DFT results

At the hybrid DFT (HSE06) level, LaPtZn (P63/mmc, no. 194) shows a volume of the conventional unit cell (Z = 2) of 134.8 Å³ and a volume per atom of 22.47 Å³.

At the r2SCAN+rVV10 level, I3SU (Imma, no. 74) shows a volume of the unit cell (Z = 4) of 810.4 Å³.

At the rev-vdW-DF2 level, AlB2-type thorium disilicide shows a volume of the conventional unit cell of 61.11 Å³, a number of atoms in the cell of 3 and a volume per atom of 20.37 Å³.

According to PET-OMAD-S (machine-learned potential), rhombohedral cesium germanium bromide has a volume of the conventional unit cell (hexagonal axes, 15 atoms) of 502.9 Å³.

At the PET-OMat-S (machine-learned potential) level, CoPtGe8 (C222) shows a conventional cell volume of 349.1 Å³ and a number of atoms in the cell of 20.

At the PET-OMat-S+D3(BJ) (machine-learned potential) level, O4SiSn (Cmmm, no. 65) shows a volume of the unit cell of 120.6 Å³ and a number of formula units Z of 2.

At the PET-OMat-S (machine-learned potential) level, AlAs4Ga3 (R3m, no. 160) shows a unit cell volume (hexagonal axes, 24 atoms) of 569.8 Å³.

According to DFT (PBEsol), Ba2LaO6Ta (C2/m, no. 12) has a unit cell volume of 316.9 Å³ and a number of atoms in the cell of 20.

According to SevenNet-0 (machine-learned potential), BrCaSb (Fmmm, no. 69) has a cell volume V (24 atoms) of 727.1 Å³ and a volume per atom of 30.30 Å³.

According to SevenNet-0 (machine-learned potential), BaPb2F6 (Immm) has a volume of the conventional unit cell of 338.1 Å³ and a number of atoms in the cell of 18.

At the DFT (PBE) level, B2CsF7 (P1, no. 1) shows a volume of the conventional unit cell of 179.6 Å³ and a number of formula units Z of 1.

According to DFT (PBE), CsScCl3 (P63/mmc) has a unit-cell volume of 305.0 Å³ and a number of formula units Z of 2.